Simulation summary

With r2SCAN+rVV10, we obtain for Nb2Ir2GaSb (I-42d) a volume of the conventional unit cell (Z = 4) of 451.3 Å³ and a volume per atom of 18.81 Å³. With MACE-MPA-0 (machine-learned potential), we obtain for BiCuSCl2 (Cmcm, #63) a unit cell volume (Z = 4) of 456.5 Å³. Calculations on HfMo8 (I4/mmm) with PET-OMat-S (machine-learned potential) yield a cell volume V of 293.0 Å³, a number of atoms in the cell of 18 and a volume per atom of 16.28 Å³. Calculations on delta-CsPbI3 (Pnma) with DFT (PBEsol) yield a cell volume (20 atoms) of 876.5 Å³. With HSE06+D3, we obtain for C4H5F3O3 (P-1, #2) (remark: doubtful: two programs disagree under rVV10) a cell volume of 289.7 Å³, a number of formula units Z of 2 and a volume per atom of 9.655 Å³. Calculations on Pt3Au (P4/mmm) with r2SCAN+rVV10 yield a volume of the conventional unit cell (Z = 1) of 62.44 Å³ and a volume per atom of 15.61 Å³. With MS2, we obtain for TaKS3 (R3m, #160) a volume of the conventional unit cell (hexagonal axes, 15 atoms) of 349.9 Å³. Calculations on AlNaO2 (P63/mmc, #194) with WC yield a unit cell volume of 90.88 Å³ and a number of atoms in the cell of 8. With MACE-MPA-0 (machine-learned potential), we obtain for W2C (Pnnm, #58) a cell volume (6 atoms) of 75.84 Å³ and a volume per atom of 12.64 Å³. With DFT (r2SCAN), we obtain for Fe6CaGe6 (P6/mmm, #191) a cell volume (13 atoms) of 185.4 Å³. With CHGNet 0.3.0 (machine-learned potential), we obtain for cubic AlP a unit cell volume of 167.5 Å³ and a number of formula units Z of 4. With DFT (r2SCAN), we obtain for Au3Sc4Ge (R-3m, #166) a cell volume V (hexagonal axes, Z = 3) of 464.2 Å³. Calculations on Ni5Ru4V4 (I4/m, #87) with r2SCAN+rVV10 yield a cell volume (Z = 2) of 316.0 Å³ and a volume per atom of 12.15 Å³. Calculations on Pb3Se2Te (C2/c) with DFT (r2SCAN) yield a cell volume V (Z = 4) of 750.1 Å³. Calculations on MgCa2Te3 (P-3m1, #164) with DFT-LDA yield a cell volume V (6 atoms) of 170.6 Å³ and a volume per atom of 28.44 Å³. With r2SCAN, at 300 K with vibrations, we obtain for 3C-SiC a cell volume (8 atoms) of 83.44 Å³. With PBE+U, we obtain for AuMnCsF6 (Imma, #74) a unit cell volume (36 atoms) of 648.7 Å³. Calculations on vacancy-ordered double perovskite PdRb2Br6 with hybrid DFT (HSE06) yield a cell volume V of 1199 Å³ and a number of formula units Z of 4. Calculations on Cd2Zn2Se2TeS (P31m) with PET-MAD-S 1.6+D3(BJ) (machine-learned potential) yield a cell volume (24 atoms) of 618.3 Å³. Calculations on MnCr2O2F4 (P42/mnm) with r2SCAN+U+rVV10 yield a unit cell volume of 200.7 Å³ and a number of formula units Z of 2. With DFT (r2SCAN), we obtain for La2Th3CN4 (R-3m) a unit cell volume (hexagonal axes) of 547.5 Å³ and a number of formula units Z of 3. Calculations on K2PbCuI6 (Fm-3m) with DFT (r2SCAN) yield a unit cell volume of 1636 Å³, a number of formula units Z of 4 and a volume per atom of 40.90 Å³. Calculations on BaFeRhAs2 (I-4m2) with DFT (r2SCAN) yield a cell volume (10 atoms) of 205.8 Å³. With HISS, we obtain for RhLaCa2Sr (P4/mmm, #123) a volume of the unit cell (5 atoms) of 188.8 Å³. Calculations on tetragonal SnP with r2SCAN+rVV10 yield a unit cell volume of 88.28 Å³ and a number of atoms in the cell of 4. Calculations on KScSe2 (R3m, #160) with DFT (PBEsol) yield a unit cell volume (hexagonal axes) of 333.4 Å³ and a number of formula units Z of 3. Calculations on rock-salt NbC with DFT (PBEsol) yield a unit cell volume (8 atoms) of 87.70 Å³. With r2SCAN+rVV10, we obtain for SnFeSe3 (C222, #21) a volume of the conventional unit cell of 528.0 Å³ and a number of atoms in the cell of 20. Calculations on SnAuZnLi (F-43m, #216) with DFT (PBEsol) yield a volume of the conventional unit cell (Z = 4) of 274.4 Å³. With hybrid DFT (HSE06), we obtain for Ba2Sr4N3H3 (C2/m) a volume of the unit cell of 497.1 Å³ and a number of atoms in the cell of 24. With hybrid DFT (HSE06), we obtain for In2Al2NSb3 (Pmm2) a unit cell volume of 205.4 Å³ and a number of atoms in the cell of 8. With r2SCAN+rVV10, we obtain for VFeO3 (R3c) a cell volume V (hexagonal axes, Z = 6) of 297.7 Å³.